Calculated properties

At the DFT (LDA) level, In3GaSbAs3 (R3m) shows a cell volume V (hexagonal axes, 24 atoms) of 664.5 Å³. According to mBEEF, NaLi7 (Im-3m) has a unit cell volume of 333.3 Å³, a number of formula units Z of 2 and a volume per atom of 20.83 Å³.